{"formula": "NaCuP2O7", "sg": "Cc, #9", "xc": "r2SCAN", "energy above the hull (EAH) [meV atom⁻¹]": 55, "cohesive energy of the solid [eV/atom]": 4.82, "density [g/cm^3]": 2.93}
{"formula": "Na2AuH5", "sg": "I4mm, #107", "xc": "PBEsol", "K_0 [GPa]": 21}
{"formula": "ordered BaGe2.5Si1.5O9", "sg": "P-6, #174", "xc": "r2SCAN with the gap of HSE06, with independent particles", "k (film, λ = 193 nm)": 0.07, "n_film(193 nm)": 1.99}
{"formula": "antarcticite (CaCl2·6H2O)", "xc": "r2SCAN+rVV10 and r2SCAN", "wavenumber of the most intense infrared band [1/cm]": 3526, "intensity of the strongest IR band [km/mol]": 5050, "summed IR intensity ΣI_IR [km/mol]": 16557, "ω_LO,max [1/cm]": 3668}
{"formula": "Ca2Pd4Sn3Bi", "sg": "P-4m2, #115", "xc": "r2SCAN", "unscreened Drude plasma frequency ħω_p [eV]": 4.76, "minimum unscreened ħω_p over polarizations [eV]": 2.88, "energy of the lowest plasmon mode [eV]": 11.61, "plasmonic figure of merit −ε′/ε″ at 633 nm": 1.1, "solar absorptance α_s (opaque) [%]": 33, "T_vis of a 10 nm film [%]": 49}
{"formula": "Ba2IrCu", "sg": "R3m", "case": "at 0.5 GPa", "xc": "SOGGA11", "atomic volume [Å³ per atom]": 38.0}
{"formula": "Rb2Rh3Se4", "sg": "Fmmm, #69", "xc": "r2SCAN+rVV10", "energy above the hull (EAH) [meV atom⁻¹]": 27, "cohesive energy of the solid [eV/atom]": 4.05, "density [g/cm^3]": 5.83}
{"formula": "Cd3MnTe4", "sg": "I-42m, #121", "case": "temperature: 300", "xc": "r2SCAN", "relative weight of four-phonon processes in the scattering of heat-conducting phonons at 300 K (r2SCAN Boltzmann transport) [%]": 27.3, "Λ_50 at 300 K (phonon BTE, r2SCAN) [nm]": 216.9, "r2SCAN isotope effect P = (κ_pure − κ_nat)/κ_nat on the lattice thermal conductivity at 300 K [%]": 1.05}
{"formula": "Hf2Rh3Ir3", "sg": "Pmmm, #47", "xc": "r2SCAN", "remark": "metallic, and in good metals electrons carry most of the heat", "K/G": 1.83, "longitudinal sound velocity [km/s]": 5.23, "shear-wave speed c_s [km/s]": 2.94, "average acoustic velocity [km/s]": 3.27, "Debye temperature (Θ_D) [K]": 394, "minimal lattice thermal conductivity (k_min) [W/m-K]": 1.0}
{"formula": "Mg3V2O8", "sg": "Cmce, #64", "case": "+2.4% uniaxial deformation along [001]", "xc": "r2SCAN", "remark": "without LO-TO splitting", "highest-frequency Γ mode without LO–TO splitting [1/cm]": 924}
{"formula": "ScCo2Ni2InSn2", "sg": "P-4m2, #115", "case": "(100)-oriented surface, slab: large", "xc": "r2SCAN", "ΔE_O* (r2SCAN) [eV]": -2.20}
{"formula": "FePt5P", "sg": "P4/mmm, #123", "xc": "r2SCAN", "slope of ln(magnetic moment) vs. ln(volume)": 0.22, "modulus of hydrostatic compression [GPa]": 240}
{"formula": "HgCdSBr", "sg": "Cmmm", "xc": "r2SCAN, corrected for spin-orbit coupling", "computed VBM–CBM gap [eV]": 0.00, "experiment": "HgCdSBr (orthorhombic): band gap 2.41 eV"}
{"formula": "Sr2CaSe3", "sg": "P-3m1, #164", "xc": "r2SCAN+rVV10", "distance between the nearest calcium and selenium atoms [Å]": 3.00, "distance between the nearest strontium and selenium atoms [Å]": 3.10}
{"formula": "BeB2", "sg": "Cmcm", "xc": "r2SCAN", "net magnetic moment μ [Bohr magnetons per atom]": 0.00}
{"formula": "Fe17InO24", "sg": "Imm2, #44", "xc": "r2SCAN+U shifted to the HSE06 gap", "refractive index along the a axis at 589 nm": 2.18, "refractive index n_b at 589 nm": 2.31, "refractive index at 589 nm for light polarized along c": 2.09}